DFT results

V12FeCo3 (Pmmm) | r2SCAN | energy above the hull (EAH) 0.0 meV atom⁻¹ | cohesive energy (E_coh) 4.82 eV/atom | DOS at E_F 0.52 per eV per atom | unrenormalised electronic heat capacity coefficient 19.7 mJ/(mol K²) | mass density 7.11 g/cm^3
Ag3Zn4 (Immm) | r2SCAN | energy above the hull (EAH) 29 meV atom⁻¹ | cohesive energy (E_coh) 2.09 eV/atom | DOS at E_F 0.22 per eV per atom | unrenormalised electronic heat capacity coefficient 3.64 mJ/(mol K²) | mass density 9.07 g/cm^3
SrZnIn3 (Cmcm) | r2SCAN | energy above the hull (EAH) 0.0 meV atom⁻¹ | cohesive energy (E_coh) 2.51 eV/atom | DOS at E_F 0.27 per eV per atom | unrenormalised electronic heat capacity coefficient 3.15 mJ/(mol K²) | mass density 6.36 g/cm^3
Ni2GaS3 (Cc) | r2SCAN | energy above the hull (EAH) 48 meV atom⁻¹ | cohesive energy (E_coh) 4.07 eV/atom | DOS at E_F 0.09 per eV per atom | unrenormalised electronic heat capacity coefficient 1.32 mJ/(mol K²) | mass density 4.43 g/cm^3
ScHf3Si4 (Pm) | r2SCAN | energy above the hull (EAH) 13 meV atom⁻¹ | cohesive energy (E_coh) 6.07 eV/atom | DOS at E_F 0.41 per eV per atom | unrenormalised electronic heat capacity coefficient 7.68 mJ/(mol K²) | mass density 8.40 g/cm^3 | formation energy with SOC -0.848 eV/atom
Ni14PtAl (Amm2) | r2SCAN | energy above the hull (EAH) 50 meV atom⁻¹ | cohesive energy (E_coh) 4.75 eV/atom | DOS at E_F 1.07 per eV per atom | unrenormalised electronic heat capacity coefficient 40.3 mJ/(mol K²) | mass density 9.81 g/cm^3 | formation energy with SOC -0.098 eV/atom
Sc2Fe5ZnB2 (P4/mbm) | r2SCAN | energy above the hull (EAH) 185 meV atom⁻¹ | cohesive energy (E_coh) 4.70 eV/atom | DOS at E_F 0.49 per eV per atom | unrenormalised electronic heat capacity coefficient 11.4 mJ/(mol K²) | mass density 6.34 g/cm^3
Sr3Sn4 (Cmcm) | r2SCAN | energy above the hull (EAH) 57 meV atom⁻¹ | cohesive energy (E_coh) 3.29 eV/atom | DOS at E_F 0.43 per eV per atom | unrenormalised electronic heat capacity coefficient 7.07 mJ/(mol K²) | mass density 5.26 g/cm^3 | formation energy with SOC -0.659 eV/atom
TiTaMoMn (P4mm) | r2SCAN | energy above the hull (EAH) 76 meV atom⁻¹ | cohesive energy (E_coh) 5.46 eV/atom | DOS at E_F 1.02 per eV per atom | unrenormalised electronic heat capacity coefficient 9.60 mJ/(mol K²) | mass density 9.96 g/cm^3 | formation energy with SOC -0.089 eV/atom
InTiS2 (P3m1) | r2SCAN+rVV10 | energy above the hull (EAH) 35 meV atom⁻¹ | cohesive energy (E_coh) 4.61 eV/atom | DOS at E_F 0.52 per eV per atom | unrenormalised electronic heat capacity coefficient 4.88 mJ/(mol K²) | mass density 4.53 g/cm^3
PtAgBi2 (P-3m1) | r2SCAN+rVV10 | energy above the hull (EAH) 67 meV atom⁻¹ | cohesive energy (E_coh) 3.74 eV/atom | DOS at E_F 0.34 per eV per atom | unrenormalised electronic heat capacity coefficient 3.20 mJ/(mol K²) | mass density 12.41 g/cm^3 | formation energy with SOC -0.070 eV/atom
cubic antiperovskite Mn3CuN | r2SCAN | energy above the hull (EAH) 0.0 meV atom⁻¹ | cohesive energy (E_coh) 4.00 eV/atom | DOS at E_F 0.29 per eV per atom | unrenormalised electronic heat capacity coefficient 3.40 mJ/(mol K²) | mass density 6.60 g/cm^3